Formula & Space group & Functional & Frequency of the strongest Raman line in HSE06 [cm⁻¹] & Scattering efficiency of the strongest Raman line above 50 cm⁻¹ in HSE06 [10⁻⁹ per cm and steradian] & Scattering efficiency of all the Raman lines above 50 cm⁻¹, longitudinal ones aside, in HSE06 [10⁻⁹ per cm and steradian] & Share of the strongest Raman line in the spectrum's area, in HSE06 [%] & Highest vibration at Γ, without the longitudinal shift, in HSE06 [cm⁻¹] \\
\hline
tetragonal CuAc$_{2}$O$_{4}$ & I4/mmm & hybrid DFT (HSE06) & 445 & 74.5 & 129.1 & 58 & 491 \\